Calculated properties

1. F6 In3 K1 O2 [P-3m1]: r2SCAN meta-GGA volume of the conventional unit cell (12 atoms) 214.7 Å³